First-principles data

Formula & Symmetry & Theory & Result \\
\hline
alpha-quartz GeO2 & - & rigid-ion Morse (force field) & volume of the unit cell (Z = 3) 149.6 Å³ \\
HgAl3GaSb4Te & Pm & r2SCAN meta-GGA & conventional cell volume 608.5 Å³; number of formula units Z 2; volume per atom 30.43 Å³ \\
Na2TbAcSe4 & P2/m & r2SCAN+rVV10 & unit cell volume (8 atoms) 221.4 Å³ \\
Sr3PtCrO6 & C2/c & PBE+U & cell volume V (Z = 4) 634.0 Å³ \\
PbSn2HgTe4 & P2/m & r2SCAN meta-GGA & conventional cell volume 255.1 Å³; number of atoms in the cell 8 \\
AsP & P2/m & rVV10 & unit cell volume (Z = 2) 86.90 Å³; volume per atom 21.72 Å³ \\
LuOBiS2 & P4/nmm & SevenNet-l3i5+D3(BJ) (machine-learned potential) & unit-cell volume (Z = 2) 205.6 Å³; volume per atom 20.56 Å³ \\
Pb2Be4S3Se3 & P3m1 & vdW-DF3-opt2 & volume of the unit cell 252.0 Å³; number of formula units Z 1; volume per atom 21.00 Å³ \\
NpBr3 & P63/m & r2SCAN meta-GGA & unit cell volume 243.2 Å³; number of atoms in the cell 8 \\
HgCd4Se5 & R3m & DFT (PBEsol) & volume of the unit cell (hexagonal axes, 30 atoms) 848.2 Å³ \\
EuI2 & Pnma & DFT (PBEsol) & volume of the unit cell 470.7 Å³; number of formula units Z 4 \\
Y2AuGa8 & P4/mmm & r2SCAN meta-GGA & volume of the unit cell (Z = 1) 211.0 Å³; volume per atom 19.18 Å³ \\
KZn2O2 & I4/mmm & r2SCAN meta-GGA & unit-cell volume 161.0 Å³; number of atoms in the cell 10 \\
TaNb3Ir5 & Imm2 & r2SCAN meta-GGA & unit cell volume (18 atoms) 285.2 Å³ \\
cubic Laves phase HfNi2 & - & r2SCAN meta-GGA & volume of the unit cell 323.5 Å³; number of atoms in the cell 24; volume per atom 13.48 Å³ \\
AgCuIn2 & P-6m2 & MACE-MPA-0 (machine-learned potential) & cell volume V 79.90 Å³; number of atoms in the cell 4 \\